r²SCAN+U+rVV10 predicts that monoclinic NiHPO4·H2O (#9) has a net moment of 0.00 μB per formula unit.